Simulation summary

orthorhombic PdSbS [Pca21, No. 29] / r2SCAN+rVV10 / magnetic moment: 0.00 μB per formula unit